First-principles data

DFT-r2SCAN run on rhombohedral CuPd2Y4 (No. 166) finished: average QTAIM charge of Y = 1.52 e, average QTAIM charge of Pd = -2.36 e, average QTAIM charge of Cu = -1.36 e
DFT-r2SCAN run on hexagonal CoNa6S4 (No. 186), 300 K finished: median MFP of heat-carrying phonons = 17 nm, median speed of heat-carrying phonons = 2.5 km/s, thermal-conductivity-weighted median phonon lifetime = 6.1 ps
DFT-r2SCAN run on monoclinic Cr6GaGe5Sc (No. 6) finished: principal component of the electric field gradient at the scandium site = 0.98 ×10²¹ V/m², scandium electric field gradient (EFG) asymmetry parameter = 0.15, size of the Sc NMR quadrupolar coupling CQ = 5.21 MHz, frequency of the uppermost Sc NQR line = 1.11 MHz, principal component of the electric field gradient at the gallium site = -14.0 ×10²¹ V/m², gallium electric field gradient (EFG) asymmetry parameter = 0.22
DFT-r2SCAN run on Ni4RuGa5 (P4/mmm) finished: nearest-neighbour bond length d(Ni–Ga) = 2.50 Å, nearest-neighbour bond length d(Ru–Ga) = 2.56 Å
DFT-r2SCAN run on tetragonal O5Pu2Rb2 (No. 123) finished: ΔE to next VB (same spin) = 0.10 eV
DFT-r2SCAN run on trigonal IrO6RbSb (No. 149) finished: hole effective mass mh* in the (001) plane = 4.7 m0
MACE-MPA-0 (a learned potential that was trained on PBE), at its own relaxed structure and not DFT's run on C40 chromium disilicide (No. 180) finished: formation energy = -0.3 eV per atom; vs measured: formation enthalpy = -100.5 kJ/mol (hexagonal, 298 K)
r²SCAN+rVV10 run on orthorhombic ScSeTe (010) (No. 63), Te termination above ScSe finished: directionally averaged tensile surface stress = 1.5 N/m
DFT-r2SCAN run on tetragonal CuRh5Si2Y2 (No. 127) finished: unscreened free-carrier plasma energy ħω_p = 3.08 eV, smallest principal Drude plasma energy ħω_p = 2.51 eV, lowest plasmon excitation energy = 13.69 eV, plasmonic quality factor −ε1/ε2 at 633 nm = 0.21, absorptance averaged over the solar spectrum in the opaque limit = 43 %, visible light transmittance of a 10 nm film = 25 %
DFT-r2SCAN run on rhombohedral Ga7In6 (No. 166) finished: spectral extent of optical hyperbolicity = 0.00 eV, mean interband ε″ (800–2500 nm) = 107
r²SCAN+rVV10 run on monoclinic Bi2Ca6P (No. 14) finished: per-atom electron population of the occupied Bi(6s) states = 1.9, Bi 6s-band center vs. EF (occupied states) = -11.11 eV, per-atom electron population of the occupied Bi(6p) states = 4.9, Bi 6p-band center vs. EF (occupied states) = -2.56 eV, per-atom electron population of the occupied P(3p) states = 5.0, P 3p-band center vs. EF (occupied states) = -2.76 eV
DFT-PBEsol run on CaHfIr (P4/nmm) finished: elastic stiffness constant C33 = 81.58 GPa, elastic stiffness constant C44 = 11.41 GPa, free-carrier plasma energy averaged over all directions = 3.121 eV, intraband plasma frequency ωp (E ∥ ab) = 3.559 eV, Drude plasma frequency for light polarized along c = 1.970 eV, ρ × λ (directional average) = 16.38 10⁻¹⁶ Ω m²
r²SCAN+rVV10 run on C4H6ClN3Zn (P21/c) finished: nearest-neighbour bond length d(C–H) = 1.09 Å, nearest-neighbour bond length d(C–N) = 1.32 Å, nearest-neighbour bond length d(Zn–N) = 2.00 Å, nearest-neighbour bond length d(Zn–Cl) = 2.21 Å
r²SCAN+rVV10 run on rhombohedral Mg3O8Ta2 (No. 166) (remark: doubtful) finished: harmonic mean of the directional hole effective masses = 2.414 m0
r²SCAN+U run on CuCdPdO4 (Imma) finished: per-atom electron population of the occupied O(2p) states = 5.0, oxygen 2p band centre (filled states only, valence band top at zero) = -3.31 eV
r²SCAN+U run on rhombohedral MnO12Re2Sr4 (No. 166) finished: calculated direct gap Eg^dir = 0.77 eV, calculated band gap including spin-orbit coupling = 0.70 eV
r²SCAN+rVV10 run on triclinic C28H38Br2Cu2N2P2PtS2 (No. 2) finished: size of the Cu NMR quadrupolar coupling CQ = 32.4 MHz, frequency of the uppermost Cu NQR line = 17.9 MHz, principal component of the electric field gradient at the phosphorus site = -5.62 ×10²¹ V/m², phosphorus electric field gradient (EFG) asymmetry parameter = 0.07, principal component of the electric field gradient at the sulfur site = -22.9 ×10²¹ V/m², sulfur electric field gradient (EFG) asymmetry parameter = 0.78
DFT-r2SCAN run on monoclinic barium tellurate (100) (No. 14), O termination above Ba finished: directionally averaged tensile surface stress = 0.1 N/m
DFT-r2SCAN run on a-Zr0.44Y0.28Hf0.15Si0.13O1.86 (remark: a learned potential made the glass) finished: total dielectric constant (electronic + ionic) = 17.648
OFR2 run on Co2Ga2Ge (P-3m1) (remark: doubtful: it includes the strain energy of another functional's geometry) finished: formation energy = -0.3 eV per atom
DFT-PBEsol run on rhombohedral BrF2Na (No. 166), at 15 GPa finished: conduction-band effective mass = 0.71 m0
r²SCAN+rVV10 run on a-Hf0.67Zr0.2Si0.13O2 (remark: a learned potential made the glass; this method failed its lab check; its conductivities tend to be low) finished: Allen–Feldman thermal conductivity κAF at T = 100 K = 0.390 W/(m·K), Allen–Feldman thermal conductivity κAF at T = 150 K = 0.545 W/(m·K), Allen–Feldman thermal conductivity κAF at T = 200 K = 0.663 W/(m·K), Allen–Feldman thermal conductivity κAF at T = 250 K = 0.750 W/(m·K), Allen–Feldman thermal conductivity κAF at T = 400 K = 0.891 W/(m·K), Allen–Feldman thermal conductivity κAF at T = 500 K = 0.936 W/(m·K)
DFT-PBEsol run on Sc3BiTe2 (Immm) finished: average volume per atom = 25 Å^3/atom
DFT-r2SCAN run on TlP5 (Pmc21) finished: highest lattice vibrational frequency = 488 cm⁻¹, arithmetic mean of the phonon frequencies = 245 cm⁻¹, Debye temp. (from avg. phonon frequency) = 470 K, maximum phonon gap = 45 cm⁻¹, energy of zero-point lattice vibrations = 45.6 meV/atom, mass-specific isochoric heat capacity at 298 K = 0.359 kJ/(kg K)
r²SCAN+rVV10 run on trigonal BaCl6CsPu (No. 163) finished: calculated band gap = 1.1 eV
r²SCAN+rVV10 run on monoclinic Br6GaRb2Y (No. 14) finished: hull distance = 50 meV/atom, E_coh = 3.58 eV per atom, density = 3.84 g/cm3
DFT-r2SCAN run on CuB4O7 (Cmcm), at 600 K finished: lattice thermal conductivity along the a axis within a single 100 nm grain = 8.1 W/(m·K), κL along b in a single 100 nm grain = 7.4 W/(m·K), single-grain lattice thermal conductivity κl (c axis, 100 nm grain) = 12 W/(m·K)
DFT-r2SCAN run on Ti2Pt2InSb (I-42d) (remark: signs depend on the cell's orientation) finished: electro-optical coefficient r41 = 1.25 pm/V, electro-optical coefficient r63 = 1.23 pm/V
HSE06 with spin–orbit coupling run on Ge5As2Te8 (P-3m1) finished: undoped electrical conductivity over relaxation time along the a axis at 300 K = 0.19 ×10¹⁸ per Ω m s, undoped electrical conductivity over relaxation time along the a axis at 600 K = 1.6 ×10¹⁸ per Ω m s
PET-OMat-S (machine-learned potential) run on tetragonal Rh2SrZr (No. 123) finished: elastic stiffness constant C44 = 28.69 GPa, νH = 0.324, longitudinal sound velocity vl (polycrystalline) = 4.303 km/s, transverse elastic wave velocity in the polycrystal = 2.197 km/s, Debye temperature from elastic constants = 267.1 K
r²SCAN+U run on triclinic Ca2Mo3O8 (001) (No. 2) finished: H2O adsorption energy at a metal or metalloid cation site = -1.12 eV, NH3 adsorption energy at a metal or metalloid cation site = -1.05 eV, cation-site adsorption energy of H2O relative to that of NH3 = -0.07 eV
DFT-HSE06 run on trigonal Gd2GeI2 (No. 164) finished: calculated band gap energy Eg of the free-standing monolayer = 0.58 eV